## InSe (0001) (P63/mmc)/orthorhombic InS (100) interface
r2SCAN+rVV10 results
work of separation: 0.113 J/m²
shortest distance across: 3.49 Å
interface dipole: 0.0669 eV

## YBiTe (I4/mmm)
r2SCAN+rVV10 results
calculated band gap with spin-orbit coupling: 0.00 eV

## Pb2HgS3 (C2/m)
r2SCAN+rVV10 results
field gradient Vzz (Pb): 8.02 ×10²¹ V/m²

## Li2Cu5Si4O14 (P-1), u: 7.8, double counting: following, bands: pbesol, kelvin: 600
PBEsol+DMFT at 600 K with U = 7.8 eV results
magnetic ions' share of the states at the poorer edge of the gap by DMFT, taken as 0 if there is no gap or a wide band sets it: 52 %

## SrWO4 (P4/nbm), Li_Sr defect
HSE06 results
transition level above valence band (+1/-1): 1.25 eV
transition level below conduction band (+1/-1): 4.09 eV

## AgMnSe2 (P-3m1)
r2SCAN results
formation energy: -0.5 eV/atom

## Cu2CdGeSe2Te2 (Fmm2)
LAK results
calculated band gap: 0.2 eV

## FeNiRh4Ga2 (P4/mmm)
r2SCAN results
mean Bader basin volume (Fe): 9.8 Å³
mean Bader basin volume (Ni): 10.5 Å³
mean Bader basin volume (Rh): 15.9 Å³
mean Bader basin volume (Ga): 10.8 Å³